Calculations on diamond cubic Si [Fd-3m, cubic] with PET-MAD-S 1.6 (machine-learned potential) yield a cell volume V (8 atoms) of 161.4 Å³ and a volume per atom of 20.18 Å³.
Calculations on SiTe2 [I-42d, tetragonal] with r2SCAN+rVV10 yield a cell volume V of 398.2 Å³ and a number of atoms in the cell of 12.
With r2SCAN+rVV10, we obtain for TlAgMn2Te4 (thallium silver manganese telluride) [I-4, tetragonal] a cell volume V (Z = 2) of 519.5 Å³.
With r2SCAN+rVV10, we obtain for Ag2CdSnSeS3 [Cm] a cell volume V (16 atoms) of 398.9 Å³.
With DFT (r2SCAN), we obtain for rock-salt ZrAs a cell volume V of 162.6 Å³, a number of atoms in the cell of 8 and a volume per atom of 20.33 Å³.
Calculations on C16H28N2O2Hg [C2, monoclinic] with rVV10 yield a cell volume V of 1703 Å³ and a number of formula units Z of 4.
With DFT-PBE, we obtain for Hg2Zn2SeTe3 [Pmm2, orthorhombic] a cell volume V of 251.8 Å³, a number of formula units Z of 1 and a volume per atom of 31.47 Å³.
Calculations on Li7OsO6 [P1] with DFT (r2SCAN) yield a cell volume V (Z = 1) of 122.5 Å³ and a volume per atom of 8.750 Å³.